cubic LaP(100) on cubic Gd2O3(110) was studied in r2SCAN+rVV10 with HSE06 band edges (remark: 4f levels left out), where its valence band discontinuity ΔEv (positive if higher in LaP) equals 2.97 eV and its conduction band discontinuity ΔEc (positive if higher in LaP) equals -2.34 eV.
Within r2SCAN+rVV10 with HSE06 band edges, Pbam PbZrO3(100) on R-3m Ba3Nb2O8(01-12) is found to have a valence band discontinuity ΔEv (positive if higher in PbZrO3) of 1.31 eV and a conduction band discontinuity ΔEc (positive if higher in PbZrO3) of -1.35 eV.
Within r2SCAN+rVV10 with HSE06 band edges, tetragonal Ca4Sb2O(001) on cubic BaS(100) is found to have a valence band discontinuity ΔEv (positive if higher in Ca4Sb2O) of 2.65 eV and a conduction band discontinuity ΔEc (positive if higher in Ca4Sb2O) of 0.95 eV.
cubic ScPtSb(110) on cubic GaP(110) was studied in r2SCAN+rVV10 with HSE06 band edges, where its valence band discontinuity ΔEv (positive if higher in ScPtSb) equals 1.24 eV and its conduction band discontinuity ΔEc (positive if higher in ScPtSb) equals -0.19 eV.